r²SCAN predicts that Ni2SnSr (Pmma, No. 51) has a bulk resistivity times mean free path along the axis where the product is largest of 18.6 ×10⁻¹⁶ Ω m².
r²SCAN predicts that BaCa3Ir (P63/mmc, No. 194) has a bulk resistivity times mean free path along the axis where the product is largest of 58.2 ×10⁻¹⁶ Ω m² and a current spin polarization of -9 %.